Computed values

| Crystal | Space group | Theory | Remark | Result |
|---|---|---|---|---|
| monoclinic Pt8NiAg | No. 10 | HSE06 hybrid DFT | another spin order may be lower | total spin moment per formula unit 4.88 μB |
| Mn2Co2SiGe | Pmn21 | r2SCAN meta-GGA | another spin order may be lower | net magnetic moment 7.99 μB per formula unit |